DFT results

- Y3Ti3Rh9Si2 (P-62m): r²SCAN occupation n_4d per Y atom 2.1, mean energy of the filled yttrium 4d states measured from the Fermi level -2.89 eV, occupation n_3d per Ti atom 2.7, mean energy of the filled titanium 3d states measured from the Fermi level -2.62 eV, occupation n_4d per Rh atom 8.4, mean energy of the filled rhodium 4d states measured from the Fermi level -3.09 eV
- LaHf2Sn (Cmcm): r²SCAN occupation n_5d per La atom 2.1, mean energy of the filled lanthanum 5d states measured from the Fermi level -1.33 eV, occupation n_4f per La atom 0.1, mean energy of the filled lanthanum 4f states measured from the Fermi level -1.07 eV, occupation n_5d per Hf atom 2.9, mean energy of the filled hafnium 5d states measured from the Fermi level -1.45 eV
- tetragonal TiPtGa₂ (P4/mmm, tetragonal): r²SCAN occupation n_4p per Ga atom 2.3, mean energy of the filled gallium 4p states measured from the Fermi level -4.13 eV
- monoclinic Mg₂Pt₂Zn₃ (C2/m, monoclinic): r²SCAN occupation n_5d per Pt atom 9.4, mean energy of the filled platinum 5d states measured from the Fermi level -3.50 eV, occupation n_3d per Zn atom 10, mean energy of the filled zinc 3d states measured from the Fermi level -7.67 eV
- orthorhombic Cu₂PdSn (Pmmn, orthorhombic): r²SCAN occupation n_5p per Sn atom 3.1, mean energy of the filled tin 5p states measured from the Fermi level -4.08 eV
- monoclinic Ti₈MoBi₂ (C2/m, monoclinic): r²SCAN occupation n_3d per Ti atom 3.0, mean energy of the filled titanium 3d states measured from the Fermi level -1.39 eV, occupation n_4d per Mo atom 5.5, mean energy of the filled molybdenum 4d states measured from the Fermi level -2.14 eV, occupation n_6s per Bi atom 1.6, mean energy of the filled bismuth 6s states measured from the Fermi level -12.02 eV
- trigonal AcNiRuO₆ (P312, trigonal): r2SCAN+U occupation n_3d per Ni atom 7.9, centroid of the occupied Ni 3d PDOS (E_VBM = 0) -4.20 eV, occupation n_6d per Ac atom 0.9, centroid of the occupied Ac 6d PDOS (E_VBM = 0) -3.57 eV, occupation n_5f per Ac atom 0.4, centroid of the occupied Ac 5f PDOS (E_VBM = 0) -2.90 eV
- trigonal RbV₃Cl₁₂ (P3̄, trigonal): r2SCAN+U+rVV10 occupation n_4p per Rb atom 6.0, mean energy of the filled rubidium 4p states measured from the Fermi level -10.25 eV, occupation n_3d per V atom 3.4, mean energy of the filled vanadium 3d states measured from the Fermi level -3.23 eV, occupation n_3p per Cl atom 5.4, mean energy of the filled chlorine 3p states measured from the Fermi level -3.30 eV
- tetragonal La₄Cu₅Sb₈ (P4mm, tetragonal): r²SCAN occupation n_5s per Sb atom 1.6, mean energy of the filled antimony 5s states measured from the Fermi level -9.58 eV, occupation n_5p per Sb atom 3.6, mean energy of the filled antimony 5p states measured from the Fermi level -3.05 eV
- tetragonal Lu₂BiO₂ (I4/mmm, tetragonal): r²SCAN occupation n_5d per Lu atom 1.4, mean energy of the filled lutetium 5d states measured from the Fermi level -4.84 eV, occupation n_4f per Lu atom 14, mean energy of the filled lutetium 4f states measured from the Fermi level -4.91 eV, occupation n_6s per Bi atom 1.7, mean energy of the filled bismuth 6s states measured from the Fermi level -10.82 eV
- triclinic Ni₁₃Pd₂ (P1̄, triclinic): r²SCAN occupation n_3d per Ni atom 8.8, mean energy of the filled nickel 3d states measured from the Fermi level -2.24 eV, occupation n_4d per Pd atom 9.3, mean energy of the filled palladium 4d states measured from the Fermi level -3.42 eV
- trigonal Ag₄In₂Ga (P3m1, trigonal): r²SCAN occupation n_4d per Ag atom 9.8, mean energy of the filled silver 4d states measured from the Fermi level -5.11 eV, occupation n_5s per In atom 1.2, mean energy of the filled indium 5s states measured from the Fermi level -5.57 eV, occupation n_5p per In atom 2.3, mean energy of the filled indium 5p states measured from the Fermi level -3.87 eV